Simulation summary

crystal	symmetry	case	functional	remark	result
Sc5MgPd6	Immm	-	r2SCAN	-	colour CIELAB (L*) 70; colour CIELAB (a*) 8; colour CIELAB (b*) 14; colour CIELAB (C*) 16
Sr$_{2}$BiFeO$_{5}$	Cmc2$_{1}$, no. 36	-	r2SCAN+U	-	net moment 0.00 μB/atom
Ba$_{2}$CaAlSi$_{2}$	Ibam, no. 72	-	r2SCAN	-	Curie Weiss temperature 112 K
ZrGe$_{2}$F$_{8}$	C2/m, no. 12	electrons	r2SCAN + spin-orbit coupling	-	highest power factor over relaxation time (300 K) 13 ×10¹⁰ W/(m K² s); highest power factor over relaxation time (600 K) 14 ×10¹⁰ W/(m K² s); highest power factor over relaxation time (900 K) 13 ×10¹⁰ W/(m K² s)
MgVB$_{4}$	P6/mmm, no. 191	-	r2SCAN + spin-orbit coupling	-	orbital moments (spins along [120], V) -0.015 μB
Zr$_{3}$Ti$_{2}$Pt$_{3}$	P6$_{3}$/mcm, no. 193	-	r2SCAN	-	bulk modulus 163 GPa
non-crystalline Sb–Se (42 at.% Sb and 58 at.% Se)	-	-	r2SCAN+rVV10	a learned potential made the glass	density 5.23 g/cm³
Nb$_{2}$Cr$_{4}$Ga$_{3}$C$_{3}$	C2/c, no. 15	-	r2SCAN	-	resistivity times mean free path along worst axis 44.8 ×10⁻¹⁶ Ω m²
MgZrP$_{2}$	R$\bar{3}$m, no. 166	-	r2SCAN	-	bulk modulus 94 GPa
CaIrAl$_{2}$	Cmcm, no. 63	-	r2SCAN	-	mean Bader basin volume (Ca) 14.4 Å³; mean Bader basin volume (Ir) 40.9 Å³; mean Bader basin volume (Al) 12.6 Å³
CaAu$_{2}$F$_{8}$	I422, no. 97	holes	r2SCAN + spin-orbit coupling	-	Seebeck coefficient at 600 K (doping 1e+18 per cm³) 844 μV/K; Seebeck coefficient at 600 K (doping 1e+19 per cm³) 646 μV/K; Seebeck coefficient at 600 K (doping 1e+20 per cm³) 448 μV/K; Seebeck coefficient at 600 K (doping 1e+21 per cm³) 251 μV/K
Ba$_{2}$InZrTe$_{5}$	Cmc2$_{1}$, no. 36	-	r2SCAN+rVV10	-	electrons per atom (filled shells, Ba 5p) 6.0; band centre from the Fermi level (filled shells, Ba 5p) -14.31 eV; electrons per atom (filled shells, In 5s) 1.2; band centre from the Fermi level (filled shells, In 5s) -7.24 eV; electrons per atom (filled shells, In 5p) 1.8; electrons per atom (filled shells, Zr 4d) 2.8
In4N3As	P3m1	-3.6% uniaxial strain along [0001], other dimensions held	r2SCAN	doubtful: the k-mesh, or the interpolation on it, may be too coarse; without LO-TO splitting	top optical phonon 561 cm-1
hexagonal TmFe4B	P6/mmm	-	r2SCAN	-	volume 12.8 Å³/atom
ScMg$_{3}$Pd$_{4}$	P4/mmm, no. 123	-	r2SCAN	-	nearest neighbours (Mg–Pd) 2.75 Å; nearest neighbours (Sc–Pd) 2.78 Å
NdMgNi$_{4}$H$_{4}$	Pmn2$_{1}$, no. 31	-	r2SCAN	-	elastic constant (C44) 62.2 GPa; elastic constant (C55) 61.0 GPa; elastic constant (C66) 42.7 GPa